According to r2SCAN+rVV10, C20H18Br4Cl2I2N2O2 in P-1, No. 2 has an average partial charge on carbon by Bader partitioning of 0.24 e, an average partial charge on hydrogen by Bader partitioning of 0.10 e, an average partial charge on oxygen by Bader partitioning of -1.17 e, an average partial charge on nitrogen by Bader partitioning of -1.33 e, an average partial charge on iodine by Bader partitioning of -0.60 e and an average partial charge on bromine by Bader partitioning of 0.01 e.
At the r²SCAN level, Y8IrPd2 in C2/m, No. 12 shows an average partial charge on yttrium by Bader partitioning of 1.17 e, an average partial charge on iridium by Bader partitioning of -3.61 e and an average partial charge on palladium by Bader partitioning of -2.89 e.
At the r²SCAN level, La3Co3Ga in Cmcm, No. 63 shows an average partial charge on lanthanum by Bader partitioning of 1.08 e, an average partial charge on cobalt by Bader partitioning of -0.85 e and an average partial charge on gallium by Bader partitioning of -0.69 e.
According to r²SCAN, Ba3Au2Al3 in Cmcm, No. 63 has an average partial charge on barium by Bader partitioning of 1.14 e, an average partial charge on gold by Bader partitioning of -2.38 e and an average partial charge on aluminum by Bader partitioning of 0.45 e.